Simulation summary

According to r²SCAN, Sc15Mo8ReO48 in Fmm2 has a cell volume V (Z = 4) of 3355 Å³.
At the r²SCAN level, Li7Rh in P-6m2 shows a cell volume V (Z = 1) of 127.3 Å³.
According to GGA-PBE, CaTiS3 in P4mm has a cell volume V of 120.4 Å³ and a number of formula units Z of 1.
At the LDA level, Ta3W3Li4 in Amm2 shows a cell volume V of 317.9 Å³ and a number of formula units Z of 2.